| compound | symmetry | functional | result |
|---|---|---|---|
| yttrium iridium phosphide YIr2P2 | P4/nmm, No. 129 | r²SCAN | volume of the unit cell 160.4 Å³; number of atoms in the cell 10 |
| Y-Co-Al compound YCo4Al | Cccm, No. 66 | r²SCAN | volume of the unit cell (24 atoms) 348.7 Å³ |